InAg$_3$Cs$_4$Te$_4$Cl$_2$ [No. 21] / PET-MAD, harmonic (on a structure that the potential relaxed and DFT didn't) / upper-to-lower edge frequency ratio of the lowest phonon band gap (machine-learning potential, 1 if no gap): 1.07 / ZPE (MLIP): 13.0 meV per atom / vibrational entropy at 298 K by a learned potential: 794 J/(mol K) / harmonic heat capacity at 298 K by a learned potential: 344 J/(mol K)
Nb$_2$O$_5$ [No. 12] / r2SCAN+rVV10, harmonic / first phonon band gap edge ratio from r2SCAN (upper/lower, 1 when there is no gap): 1 / phonon zero-point energy computed with the r2SCAN functional: 71.8 meV per atom / vibrational entropy S$_{vib}$ at 298 K (r2SCAN): 130.2 J/(mol K) [experiment: Nb2O5 (high-temperature form, P2/m): standard entropy 32.8 cal/(mol K) (298 K)]